First-principles data

According to DFT-PBEsol, Co3PtGe2 [P-6m2] has a cell volume (6 atoms) of 74.39 Å³ and a volume per atom of 12.40 Å³.

According to DFT-PBE, Ga6FeTb4Ge6 [Im-3m] has a volume of the conventional unit cell (Z = 2) of 642.6 Å³.

According to rev-vdW-DF2, Sm2SiI2 [R-3m] has a unit cell volume (hexagonal axes) of 500.1 Å³, a number of formula units Z of 3 and a volume per atom of 33.34 Å³.

According to r2SCAN+rVV10, disodium tetrafluoroberyllate [Pnma] has a unit cell volume of 320.9 Å³ and a number of formula units Z of 4.

At the r2SCAN+rVV10 level, CaPb3Mo2O10 [Pmm2] shows a unit cell volume (16 atoms) of 281.5 Å³ and a volume per atom of 17.60 Å³.

At the PBE+D3(BJ) level, MgSnO2 [P4mm] shows a volume of the conventional unit cell of 68.40 Å³ and a number of atoms in the cell of 4.

According to r2SCAN+U, CsKMnFe4O9 [Cmcm] has a volume of the unit cell of 863.4 Å³ and a number of atoms in the cell of 64.

At the B1WC level, PdCaTe [F-43m] shows a conventional cell volume of 284.0 Å³ and a number of formula units Z of 4.

According to DFT-r2SCAN, InSrAsO [P63mc] has a volume of the conventional unit cell of 185.5 Å³ and a number of atoms in the cell of 8.

According to DFT-PBEsol, Zn2Mg2Se3Te [C2] has a volume of the unit cell (16 atoms) of 411.4 Å³.

According to PET-OMAD-S (machine-learned potential), stishovite (silicon(IV) oxide) has a volume of the conventional unit cell of 47.18 Å³, a number of formula units Z of 2 and a volume per atom of 7.864 Å³.

According to PET-MAD-S 1.6 (machine-learned potential), In2AlPAs2 [Pm] has a cell volume (Z = 2) of 307.3 Å³.